Computed values

AlSiP (R3m), evaluated at temperature T = 600 K | DFT (r2SCAN) | cubic force at classical thermal amplitudes (% of harmonic) 21 | four-phonon share of heat-carrying phonon scattering in per cent 15 | percentage of lattice thermal conductivity from wave-like tunnelling 0.00
Y2CuZnAs2O2 (P-4m2), at 600 K | DFT (r2SCAN) | cubic force at classical thermal amplitudes (% of harmonic) 25 | four-phonon share of heat-carrying phonon scattering in per cent 17 | percentage of lattice thermal conductivity from wave-like tunnelling 8
CaSnB2S6 (R-3), at 300 K | DFT (r2SCAN) | cubic force at classical thermal amplitudes (% of harmonic) 18 | four-phonon share of heat-carrying phonon scattering in per cent 16 | percentage of lattice thermal conductivity from wave-like tunnelling 9
MgMnSe2 (P-4m2), at 300 K | r2SCAN+rVV10 | cubic force at classical thermal amplitudes (% of harmonic) 23 | four-phonon share of heat-carrying phonon scattering in per cent 21 | percentage of lattice thermal conductivity from wave-like tunnelling 0.00
CaZn(CO$_3$)$_2$ (R$\bar{3}$), evaluated at temperature T = 300 K | DFT (r2SCAN) | cubic force at classical thermal amplitudes (% of harmonic) 13 | four-phonon share of heat-carrying phonon scattering in per cent 11 | percentage of lattice thermal conductivity from wave-like tunnelling 10
CaN (C2/m), evaluated at temperature T = 600 K | DFT (r2SCAN) | cubic force at classical thermal amplitudes (% of harmonic) 28
LaScGe2O7 (C2), at 600 K | DFT (r2SCAN) | cubic force at classical thermal amplitudes (% of harmonic) 22 | four-phonon share of heat-carrying phonon scattering in per cent 23 | percentage of lattice thermal conductivity from wave-like tunnelling 29
β-Cu$_2$V$_2$O$_7$, evaluated at temperature T = 300 K | DFT (r2SCAN) | cubic force at classical thermal amplitudes (% of harmonic) 16
MgNi$_2$IrO$_6$ (R3), evaluated at temperature T = 600 K | r2SCAN+U | cubic force at classical thermal amplitudes (% of harmonic) 21 | four-phonon share of heat-carrying phonon scattering in per cent 6 | percentage of lattice thermal conductivity from wave-like tunnelling 7
Mg$_3$TeO$_6$ (R$\bar{3}$), evaluated at temperature T = 600 K | DFT (r2SCAN) | cubic force at classical thermal amplitudes (% of harmonic) 18 | four-phonon share of heat-carrying phonon scattering in per cent 10 | percentage of lattice thermal conductivity from wave-like tunnelling 20
IrAsSe (Pca2$_1$), evaluated at temperature T = 300 K | DFT (r2SCAN) | cubic force at classical thermal amplitudes (% of harmonic) 10 | four-phonon share of heat-carrying phonon scattering in per cent 2 | percentage of lattice thermal conductivity from wave-like tunnelling 0.00
CrBr2 (C2/m), at 300 K | r2SCAN+U+rVV10 | cubic force at classical thermal amplitudes (% of harmonic) 21 | four-phonon share of heat-carrying phonon scattering in per cent 25 | percentage of lattice thermal conductivity from wave-like tunnelling 2
α-cristobalite SiO$_2$, evaluated at temperature T = 300 K | DFT (r2SCAN) | cubic force at classical thermal amplitudes (% of harmonic) 12
Mg$_3$MnN$_4$ (Pmn2$_1$), evaluated at temperature T = 300 K | DFT (r2SCAN) | cubic force at classical thermal amplitudes (% of harmonic) 16 | four-phonon share of heat-carrying phonon scattering in per cent 4 | percentage of lattice thermal conductivity from wave-like tunnelling 2
monoclinic Ca2RhSnO6 (P2_1/c, No. 14), at a temperature of 600 K | DFT (r2SCAN) | cubic force at classical thermal amplitudes (% of harmonic) 24 | four-phonon share of heat-carrying phonon scattering in per cent 12 | percentage of lattice thermal conductivity from wave-like tunnelling 19
MgSnP2 (I-42d), at 300 K | DFT (r2SCAN) | cubic force at classical thermal amplitudes (% of harmonic) 18 | four-phonon share of heat-carrying phonon scattering in per cent 7 | percentage of lattice thermal conductivity from wave-like tunnelling 1
CuZn(SO4)2 (P21/c), at 600 K | DFT (r2SCAN) | cubic force at classical thermal amplitudes (% of harmonic) 18 | four-phonon share of heat-carrying phonon scattering in per cent 24 | percentage of lattice thermal conductivity from wave-like tunnelling 38
pyroxene SrCoGe$_2$O$_6$, evaluated at temperature T = 600 K | r2SCAN+U | cubic force at classical thermal amplitudes (% of harmonic) 22 | four-phonon share of heat-carrying phonon scattering in per cent 9 | percentage of lattice thermal conductivity from wave-like tunnelling 22
NiScGaO$_4$ (Imma), evaluated at temperature T = 600 K | r2SCAN+U | cubic force at classical thermal amplitudes (% of harmonic) 24 | four-phonon share of heat-carrying phonon scattering in per cent 8 | percentage of lattice thermal conductivity from wave-like tunnelling 5
Ca2CrN3 (P-1), at 600 K | DFT (r2SCAN) | cubic force at classical thermal amplitudes (% of harmonic) 20 | four-phonon share of heat-carrying phonon scattering in per cent 12 | percentage of lattice thermal conductivity from wave-like tunnelling 17
perovskite NdMnO$_3$, evaluated at temperature T = 300 K | r2SCAN+U | cubic force at classical thermal amplitudes (% of harmonic) 15 | four-phonon share of heat-carrying phonon scattering in per cent 4 | percentage of lattice thermal conductivity from wave-like tunnelling 7
Mg$_3$Fe$_2$O$_7$ (Cmc2$_1$), evaluated at temperature T = 300 K | r2SCAN+U | cubic force at classical thermal amplitudes (% of harmonic) 15 | four-phonon share of heat-carrying phonon scattering in per cent 12 | percentage of lattice thermal conductivity from wave-like tunnelling 22
Mg2GeO4 (Imma), at 600 K | DFT (r2SCAN) | cubic force at classical thermal amplitudes (% of harmonic) 20 | four-phonon share of heat-carrying phonon scattering in per cent 6 | percentage of lattice thermal conductivity from wave-like tunnelling 9
Ba$_4$CaMn$_2$MoO$_{12}$ (R3m), evaluated at temperature T = 300 K | r2SCAN+U | cubic force at classical thermal amplitudes (% of harmonic) 16 | four-phonon share of heat-carrying phonon scattering in per cent 20 | percentage of lattice thermal conductivity from wave-like tunnelling 33
YSc2N3 (Immm), at 300 K | DFT (r2SCAN) | cubic force at classical thermal amplitudes (% of harmonic) 11 | four-phonon share of heat-carrying phonon scattering in per cent 10 | percentage of lattice thermal conductivity from wave-like tunnelling 4
GeSeS (P21/c), at 600 K | r2SCAN+rVV10 | cubic force at classical thermal amplitudes (% of harmonic) 24 | four-phonon share of heat-carrying phonon scattering in per cent 19 | percentage of lattice thermal conductivity from wave-like tunnelling 9
YTiSi$_2$O$_7$ (C2), evaluated at temperature T = 300 K | r2SCAN+U | cubic force at classical thermal amplitudes (% of harmonic) 13 | four-phonon share of heat-carrying phonon scattering in per cent 6 | percentage of lattice thermal conductivity from wave-like tunnelling 4
Mg$_2$HgTe$_3$ (Cc), evaluated at temperature T = 300 K | r2SCAN+rVV10 | cubic force at classical thermal amplitudes (% of harmonic) 25 | four-phonon share of heat-carrying phonon scattering in per cent 26
In$_2$CrF$_6$ (P$\bar{1}$), evaluated at temperature T = 300 K | r2SCAN+U | cubic force at classical thermal amplitudes (% of harmonic) 22 | four-phonon share of heat-carrying phonon scattering in per cent 14 | percentage of lattice thermal conductivity from wave-like tunnelling 23
Ag2CdGeTe4 (I-4), at 300 K | r2SCAN+rVV10 | cubic force at classical thermal amplitudes (% of harmonic) 23 | four-phonon share of heat-carrying phonon scattering in per cent 31 | percentage of lattice thermal conductivity from wave-like tunnelling 12
potassium electro-sodalite (K$_4$Al$_3$Si$_3$O$_{12}$), evaluated at temperature T = 300 K | DFT (r2SCAN) | cubic force at classical thermal amplitudes (% of harmonic) 15 | four-phonon share of heat-carrying phonon scattering in per cent 12 | percentage of lattice thermal conductivity from wave-like tunnelling 25
MgRh2IrO6 (R3), at 300 K | DFT (r2SCAN) | cubic force at classical thermal amplitudes (% of harmonic) 14 | four-phonon share of heat-carrying phonon scattering in per cent 3 | percentage of lattice thermal conductivity from wave-like tunnelling 1